LaYAgGa [F-43m] by r2SCAN => cell volume (Z = 4) 410.2 Å³
Pb3Sn [C2/m, No. 12] by PET-OMAD-S (machine-learned potential) (remark: doubtful) => unit cell volume (8 atoms) 232.7 Å³
Sr2PtZn7 [P-4m2, No. 115] by r2SCAN => conventional cell volume 198.0 Å³, number of atoms in the cell 10
In2S [P-3m1, No. 164] by BEEF-vdW => unit cell volume 88.48 Å³, number of formula units Z 1
Zr2TlC MAX phase by r2SCAN => volume of the unit cell (8 atoms) 148.4 Å³
TiSiO4 [P-3m1, No. 164] by PET-OMAD-S (machine-learned potential) => volume of the conventional unit cell 242.5 Å³, number of atoms in the cell 12, volume per atom 20.21 Å³
CdZnGe2O6 [C2/c, No. 15] by r2SCAN => unit cell volume 524.9 Å³, number of atoms in the cell 40
CsInSe2 [C2/c, No. 15] by PBEsol => unit cell volume 584.9 Å³, number of atoms in the cell 16
CaMgAu2 [P4/mmm] by r2SCAN => unit-cell volume (Z = 1) 82.18 Å³
Rb2Cu9S6 [Pm, No. 6] by r2SCAN => unit cell volume (17 atoms) 317.0 Å³
Si4GeC3 [Cm, No. 8] by MACE-MPA-0 (machine-learned potential) => volume of the unit cell (Z = 2) 206.5 Å³, volume per atom 12.91 Å³
Mg2InO2(BO3) [Pbam, No. 55] by r2SCAN => unit cell volume (Z = 4) 372.6 Å³
ordered Ta3.5Nb0.5N3 [C2/m, No. 12] by HSE06 => volume of the unit cell 326.3 Å³, number of atoms in the cell 28
ordered Cs0.8Rb0.2Br [P4/mmm, No. 123] by HSEsol => unit cell volume 374.7 Å³, number of atoms in the cell 10, volume per atom 37.47 Å³
WTa3O8 [Cmmm] by PET-OMat-S (machine-learned potential) => unit cell volume (24 atoms) 293.8 Å³, volume per atom 12.24 Å³
LiYF4 [R-3m] by PBE => conventional cell volume (hexagonal axes) 238.0 Å³, number of atoms in the cell 18